Calculated properties

When orthorhombic AgCsF<sub>4</sub>Rb<sub>2</sub> (No. 44) is calculated with r²SCAN+D3(BJ), the conventional cell volume is 342.4 Å³ and the number of atoms in the cell is 16.
We ran SevenNet-0 (machine-learned potential) on PbSrTi2O6 (P4mm) and found that its volume of the unit cell is 125.7 Å³, its number of atoms in the cell is 10 and its volume per atom is 12.57 Å³.
We ran PBE on cubic HgTe (mercury(II) telluride) (No. 216) and found that its volume of the unit cell is 296.1 Å³ and its number of formula units Z is 4.
When tetragonal Sr<sub>3</sub>SiO<sub>5</sub> (strontium oxyorthosilicate) (No. 130) is calculated with HSE06, the unit cell volume (Z = 4) is 532.1 Å³.
We ran r²SCAN on monoclinic ScSe<sub>2</sub>Y (No. 8) and found that its unit-cell volume (8 atoms) is 178.3 Å³.
When orthorhombic Cu<sub>2</sub>O (red copper oxide) (No. 63) is calculated with PBE, the conventional cell volume is 165.4 Å³ and the number of formula units Z is 4.
When trigonal BaO<sub>6</sub>RhTa (No. 149) is calculated with r²SCAN, the volume of the conventional unit cell is 138.6 Å³ and the number of formula units Z is 1.
We ran PBE on C15 Rh<sub>2</sub>Y and found that its volume of the unit cell is 429.8 Å³ and its number of atoms in the cell is 24.
We ran PET-OMat-S (machine-learned potential) on orthorhombic As<sub>2</sub>Ga<sub>3</sub>P (No. 44) and found that its unit cell volume (12 atoms) is 273.4 Å³.
We ran r²SCAN on monoclinic As<sub>2</sub>Pd<sub>8</sub>Zn (No. 8) and found that its volume of the unit cell is 335.7 Å³ and its number of atoms in the cell is 22.
When rhombohedral Ba<sub>2</sub>O<sub>8</sub>SrV<sub>2</sub> (No. 166) is calculated with r²SCAN, the conventional cell volume (hexagonal axes) is 602.5 Å³ and the number of atoms in the cell is 39.
When CsCl-type HoRh is calculated with HSE06, the unit cell volume (Z = 1) is 38.70 Å³.